DFT-r2SCAN gives hexagonal CsBa(CO₃)F [P6̄m2] a me* in the ab plane of 0.56 m_0 and an effective mass of electrons along the crystallographic c axis of 0.55 m_0.
r2SCAN+rVV10 predicts that K2CaZnP2 [Ibam] has an effective mass of electrons along the crystallographic c axis of 0.31 m_0, an electron effective mass along a of 0.36 m_0 and a conduction-band effective mass along b of 0.48 m_0.
DFT-r2SCAN gives tetragonal CuAsO₄ [I4₁md] a me* in the ab plane of 0.37 m_0 and an effective mass of electrons along the crystallographic c axis of 2.5 m_0.
DFT-r2SCAN gives BaOs(PO4)2 [C2/m] an electron m* at 2° relative to the a axis of 5.0 m_0, a conduction-band effective mass along b of 12 m_0 and an electron effective mass at 2° from the normal to the ab plane of 27 m_0.
r2SCAN+rVV10 gives monoclinic BaSI [C2/m] a conduction-band effective mass along b of 0.35 m_0 and an effective mass of electrons along the crystallographic c axis of 1.0 m_0.
DFT-r2SCAN predicts that Tl2PtNp3O12 [R-3m] has a me* in the ab plane of 3.1 m_0 and an effective mass of electrons along the crystallographic c axis of 1.4 m_0.
r2SCAN+rVV10 predicts that monoclinic SrSnSe₂ [P2₁/c] has a conduction-band effective mass along b of 0.17 m_0, an effective mass of electrons along the ab-plane normal of 0.29 m_0 and an electron effective mass along a of 0.91 m_0.
r2SCAN+rVV10 predicts that triclinic C₁₆H₁₅CdClN₂O₂S [P1̄] has an electron effective mass along a of 3.2 m_0 and an effective mass of electrons at an angle of 6° to the crystallographic b axis of 26 m_0.
DFT-r2SCAN gives Ag2BeGeO4 [I-4] a me* in the ab plane of 0.33 m_0 and an effective mass of electrons along the crystallographic c axis of 0.36 m_0.
DFT-r2SCAN predicts that Na2CeYS4 [P2/m] has an electron effective mass at 7° from the normal to the bc plane of 0.81 m_0, a conduction-band effective mass along b of 0.89 m_0 and an electron effective mass me* at 7° from c of 0.94 m_0.
DFT-r2SCAN predicts that monoclinic Rb₂BaThO₄ [P2/m] has a conduction-band effective mass along b of 0.58 m_0, an electron effective mass at 15° from the normal to the ab plane of 0.59 m_0 and an electron m* at 15° relative to the a axis of 0.64 m_0.
r2SCAN+rVV10 predicts that trigonal LiSnAsF₆ [P3] has a me* in the ab plane of 1.4 m_0 and an effective mass of electrons along the crystallographic c axis of 1.1 m_0.
DFT-r2SCAN gives rhombohedral Li₆BiP [R3̄m] a me* in the ab plane of 0.40 m_0 and an effective mass of electrons along the crystallographic c axis of 0.35 m_0.
r2SCAN+U predicts that NiPd3O6 [Cmmm] has a conduction-band effective mass along b of 0.53 m_0, an electron effective mass along a of 0.72 m_0 and an effective mass of electrons along the crystallographic c axis of 1.1 m_0.
DFT-r2SCAN gives monoclinic BaRhF₅ [C2/c] an effective mass of electrons along the crystallographic c axis of 0.52 m_0 and a conduction-band effective mass along the bc-plane normal of 25 m_0.
r2SCAN+rVV10 predicts that monoclinic C₁₂H₈Cl₂N₄Ni [P2₁/c] has an electron m* at 3° relative to the a axis of 1.9 m_0, an electron effective mass at 3° from the normal to the ab plane of 6.4 m_0 and a conduction-band effective mass along b of 18 m_0.
r2SCAN+rVV10 predicts that monoclinic K₂Cr₂USe₆ [C2/m] has an electron effective mass along a of 0.75 m_0, a conduction-band effective mass along b of 0.85 m_0 and an effective mass of electrons along the ab-plane normal of 7.2 m_0.
DFT-r2SCAN predicts that trigonal Cs₃KHg₂F₈ [P3̄m1] has a me* in the ab plane of 0.84 m_0 and an effective mass of electrons along the crystallographic c axis of 0.86 m_0.
DFT-r2SCAN gives tetragonal TaON [I4₁md] a me* in the ab plane of 0.29 m_0 and an effective mass of electrons along the crystallographic c axis of 2.3 m_0.
r2SCAN+U+rVV10 predicts that orthorhombic K₂MoBr₄F₂ [Fmmm] has a conduction-band effective mass along b of 2.6 m_0 and an electron effective mass along a of 4.6 m_0.
r2SCAN+rVV10 predicts that In2HfI2Cl4 [C2/m] has an electron effective mass at 13° from the normal to the bc plane of 0.84 m_0, an electron effective mass me* at 13° from c of 0.91 m_0 and a conduction-band effective mass along b of 0.93 m_0.
DFT-r2SCAN predicts that tetragonal BaCe₂NiS₅ [I4/mcm] has a me* in the ab plane of 5.2 m_0.
r2SCAN+rVV10 predicts that orthorhombic K₄BiH [Cmcm] has an effective mass of electrons along the crystallographic c axis of 0.35 m_0, a conduction-band effective mass along b of 0.41 m_0 and an electron effective mass along a of 0.77 m_0.
r2SCAN+rVV10 gives FrK2Au3Sb2 [R-3m] a me* in the ab plane of 0.19 m_0 and an effective mass of electrons along the crystallographic c axis of 0.47 m_0.
r2SCAN+U+rVV10 gives monoclinic C₃H₄FeO₅ [Pc] an effective mass of electrons along the crystallographic c axis of 8.8 m_0 and a conduction-band effective mass along b of 10 m_0.
DFT-r2SCAN predicts that triclinic Lu₃AgO₆ [P1̄] has a conduction-band effective mass 17° off the ac-plane normal of 0.86 m_0, an electron effective mass me* at 20° from c of 1.5 m_0 and an electron effective mass at 13° from the normal to the bc plane of 6.5 m_0.
r2SCAN+rVV10 gives triclinic C₂₆H₂₀FeN₁₀O₄S₂ [P1̄] an effective mass of electrons at an angle of 5° to the crystallographic b axis of 6.0 m_0 and an electron effective mass me* at 4° from c of 50 m_0.
r2SCAN+U predicts that monoclinic CdCo₄O₈ [C2/m] has a conduction-band effective mass along b of 3.6 m_0, an electron m* at 10° relative to the a axis of 7.2 m_0 and an electron effective mass at 10° from the normal to the ab plane of 14 m_0.
r2SCAN+U predicts that MnWO3Cl2 [Cmcm] has an electron effective mass along a of 0.70 m_0, a conduction-band effective mass along b of 3.6 m_0 and an effective mass of electrons along the crystallographic c axis of 4.9 m_0.
r2SCAN+rVV10 predicts that monoclinic C₅H₁₁NO₂S [C2/c] has a conduction-band effective mass along b of 1.0 m_0, an effective mass of electrons along the crystallographic c axis of 1.5 m_0 and a conduction-band effective mass along the bc-plane normal of 18 m_0.
r2SCAN+rVV10 gives rhombohedral Ca₂P₂S₆ [R3̄] a me* in the ab plane of 0.63 m_0 and an effective mass of electrons along the crystallographic c axis of 32 m_0.
DFT-r2SCAN gives rhombohedral Rb₃MoO₃F₃ [R3] a me* in the ab plane of 4.2 m_0 and an effective mass of electrons along the crystallographic c axis of 6.4 m_0.